Simulation summary

Q: What does DFT (PBEsol) give for MgNbRh₂ (#225)?
A: The unit cell volume (Z = 4) is 241.3 Å³.

Task: estimate the DFT (PBE) result for BeCdZn₆S₈ (#111).
Answer: unit cell volume (Z = 1) 320.4 Å³

Task: estimate the r²SCAN+rVV10 result for KCdPdCl₆ (#5).
Answer: unit cell volume 494.5 Å³ and number of formula units Z 2

Q: What does MACE-MPA-0 (machine-learned potential) give for V₄Co₃Ni₅Sn₄ (#215)?
A: The unit cell volume (Z = 1) is 220.1 Å³ and the volume per atom is 13.75 Å³.

Task: estimate the PET-MAD-S 1.6 (machine-learned potential) result for Ba₃CaTe₂Se₂ (#46).
Answer: unit cell volume 1189 Å³ and number of formula units Z 4

Task: estimate the SevenNet-l3i5 (machine-learned potential) result for α-NiS (P63/mmc).
Answer: unit cell volume (4 atoms) 53.22 Å³ and volume per atom 13.30 Å³

Task: estimate the DFT (r2SCAN) result for Hf3RuSi3 (Cmcm).
Answer: unit cell volume 460.3 Å³ and number of atoms in the cell 28

Q: What does DFT (r2SCAN) give for Ba₃Cu₂ (#164)?
A: The unit cell volume is 181.6 Å³ and the number of atoms in the cell is 5.

Task: estimate the DFT (PBEsol) result for Pb4SSe2Te (R3m).
Answer: unit cell volume (hexagonal axes, 24 atoms) 892.9 Å³ and volume per atom 37.20 Å³

Task: estimate the DFT (r2SCAN) result for K2Sn(NH2)6 (R-3).
Answer: unit cell volume (hexagonal axes, 63 atoms) 691.7 Å³ and volume per atom 10.98 Å³

Task: estimate the SevenNet-0 (machine-learned potential) result for SrAg₂S₂ (#164).
Answer: unit cell volume 114.1 Å³ and number of formula units Z 1

Q: What does PET-OMat-S (machine-learned potential) give for FeNi2Au (R-3m)?
A: The unit cell volume (hexagonal axes, Z = 3) is 157.7 Å³ and the volume per atom is 13.14 Å³.

Q: What does PET-OMAD-S (machine-learned potential) give for LaSc₃Lu₄S₁₂ (#6)?
A: The unit cell volume is 426.3 Å³, the number of atoms in the cell is 20 and the volume per atom is 21.32 Å³.

Task: estimate the SCAN+rVV10 result for Ba₂CoZnN (#123).
Answer: unit cell volume (Z = 1) 116.4 Å³

Q: What does hybrid DFT (HSE06) give for ordered Mg₀.₅Zn₀.₅GeP₂ (#82)?
A: The unit cell volume (16 atoms) is 337.1 Å³.

Task: estimate the r²SCAN+D3(BJ) result for C18H8N4Te2 (C2/m).
Answer: unit cell volume (64 atoms) 695.2 Å³ and volume per atom 10.86 Å³